According to DFT (r2SCAN), tetragonal GaInAg₂S₄ (I4̄, #82) has an atomic volume of 23.0 Å³ per atom.
According to DFT-PBEsol, La2Co2SnSi (P4mm) (remark: doubtful: it relaxed to a cell whose proportions differ from the given one's by over 8%) has an atomic volume of 20.9 Å³ per atom.
According to DFT (r2SCAN), rhombohedral TaHfC₂ (R3̄m, #166) has an atomic volume of 11.7 Å³ per atom.
At the r2SCAN+rVV10 level, Ba2NbO4 (I4/mmm) shows an atomic volume of 15.9 Å³ per atom.
According to SevenNet-l3i5 (machine-learned potential), orthorhombic U₄SbPN₄ (Cmmm, #65) has an atomic volume of 17.5 Å³ per atom.
At the DFT-PBEsol level, Mo4Co2NiAg (Pmm2) shows an atomic volume of 13.4 Å³ per atom.
At the rev-vdW-DF2 level, monoclinic NiLiI₄ (P2/m, #10) shows an atomic volume of 29.2 Å³ per atom.
At the DFT (r2SCAN) level, tetragonal AgCrY₂C (P4/mmm, #123) shows an atomic volume of 19.6 Å³ per atom.
According to r2SCAN+rVV10, trigonal SiP₂ON₄ (P3̄, #147) (no spin) has an atomic volume of 11.2 Å³ per atom.
According to MACE-MPA-0 (machine-learned potential), monoclinic BiInSe₂ (C2/c, #15) has an atomic volume of 29.4 Å³ per atom.
According to optB88-vdW, rhombohedral CoNiO₂ (R3̄m, #166) (+2.4% biaxial strain in the (0001) plane) has an atomic volume of 10.0 Å³ per atom.
According to DFT (LDA), trigonal ZrLiRbF₆ (P312, #149) has an atomic volume of 15.7 Å³ per atom.
At the DFT (r2SCAN) level, LiScAs2O7 (C2) shows an atomic volume of 12.4 Å³ per atom.
At the rVV10 level, rhombohedral GaIn₃Se₂S₂ (R3m, #160) (at 4.5 GPa) shows an atomic volume of 24.9 Å³ per atom.
At the PET-OMat-S (machine-learned potential) level, hexagonal SnMn₃ (P6₃/mmc, #194) shows an atomic volume of 13.1 Å³ per atom.
At the DFT (r2SCAN) level, orthorhombic CrMn₅ (Cmmm, #65) shows an atomic volume of 10.6 Å³ per atom.